DFT results

Cu<sub>3</sub>GaAl<sub>2</sub>Se<sub>6</sub> (space group C2, #5), Fe atom occupying a Cu lattice site, at (0, 0, 0) on Wyckoff site 2a, growth optimized to form this defect
functional: r2SCAN with HSE06 band edges
formation energy with the Fermi level at midgap: 0.65 eV

Ca<sub>3</sub>Al<sub>2</sub>As<sub>4</sub> (space group C2/c, #15), As vacancy, Wyckoff site 8f, x = 0.15, y = 0.09, z = 0.94, optimal growth conditions for forming this defect
functional: r2SCAN with HSE06 band edges
remark: further charges may be stable
formation energy with the Fermi level at midgap: 1.87 eV

RhTe<sub>6</sub>I<sub>3</sub> (space group R-3c, #167), Rh vacancy, in equilibrium with the host's decomposition products
functional: r2SCAN+rVV10 with HSE06 band edges
remark: further charges may be stable
formation energy with the Fermi level at midgap: 1.39 eV

Mg<sub>3</sub>CdTe<sub>4</sub> (space group P-43m, #215), Cd antisite on the Mg site, growth conditions giving the lowest defect formation energy
functional: r2SCAN+rVV10 with HSE06 band edges
formation energy with the Fermi level at midgap: 0.01 eV